Computed values

With r2SCAN+rVV10, we obtain for Ti₂SbSe₆ (C2/m, No. 12) a layer thickness between outermost nuclei of 3.12 Å, a layer spacing in the crystal of 6.22 Å and a shortest contact between layers of 3.51 Å.